DFT results

Formula & Symmetry & Functional & Remark & Result \\
\hline
Hf3Mn2Ga & P4/mmm & DFT-r2SCAN & - & magnetic moment per formula unit 0.00 μB \\
Fe3Rh & Pm-3m, no. 221 & TASK & not the ground state & total spin moment per formula unit 10.20 μB \\